First-principles data

## AgSc16W15N48 (P1)
r²SCAN results
cell volume V (Z = 1): 930.4 Å³